Computed values

Crystal	Symmetry	Functional	Mean interband ε2 from 800 to 2500 nm
PbRhLa	#189	DFT (r2SCAN)	25